Crystal & Symmetry & Method & Result \\
\hline
TiNb3(PO4)6 & P1 & r2SCAN+U & magnetic moment on the titanium atom 0.69 μ_B \\
Li$_2$SrNpBr$_8$ & #2 & r2SCAN+U & magnetic moment on the neptunium atom 2.98 μ_B \\
Ti$_2$Co$_2$RhIrAl$_2$ & #115 & DFT-r2SCAN & magnetic moment on the rhodium atom -0.10 μ_B; magnetic moment on the iridium atom 0.08 μ_B \\
Zr$_8$Co$_2$IrCu & #21 & DFT-r2SCAN & magnetic moment on the iridium atom 0.04 μ_B \\
BaEu2PtO5 & P-4b2 & DFT-r2SCAN & magnetic moment on the europium atom 6.08 μ_B; magnetic moment on the platinum atom -0.14 μ_B \\
TiFe$_4$Ga$_3$ & #47 & DFT-r2SCAN & magnetic moment on the titanium atom -0.85 μ_B \\
ScZr$_2$NiCu$_2$In$_3$ & #38 & DFT-r2SCAN & magnetic moment on the zirconium atom 0.09 μ_B \\
HfCrC & #189 & DFT-r2SCAN & magnetic moment on the hafnium atom -0.11 μ_B; magnetic moment on the chromium atom 1.52 μ_B \\